{"compound": "HfZrInAl", "space_group": "P4mm, #99", "method": "r2SCAN meta-GGA", "unit cell volume [Å³]": 81.03, "number of formula units Z": 1}